Simulation summary

Compound, Space group, Method, Result
cubic Ba₃Ca, Fm3̄m, HSE06, unit cell volume 967.5 Å³; number of formula units Z 4
B2 NiAl, Pm-3m, PBE, unit cell volume (Z = 1) 24.24 Å³; volume per atom 12.12 Å³
Na4ClF3, Pm-3m, PBEsol, unit cell volume (8 atoms) 123.3 Å³; volume per atom 15.42 Å³
Cs2ZrF6, P-3m1, r²SCAN+rVV10, unit cell volume 170.0 Å³; number of formula units Z 1
orthorhombic InAlO₃, Pnma, r²SCAN+rVV10, unit cell volume 233.2 Å³; number of formula units Z 4
fcc iridium, -, PET-OMAD-S (machine-learned potential), unit cell volume 56.14 Å³; number of atoms in the cell 4
monoclinic TlSbO₂, C2/c, r²SCAN+rVV10, unit cell volume (Z = 4) 318.2 Å³
tetragonal InBN₂, P4̄m2, LDA, unit cell volume 38.60 Å³; number of formula units Z 1; volume per atom 9.649 Å³